{"compound": "Sn6Si3C", "space_group": "I-4m2", "method": "BLYP", "remark": "doubtful", "D(E) averaged from about 0.2 eV below to about 0.2 eV above EF [states/eV per atom]": 0.183}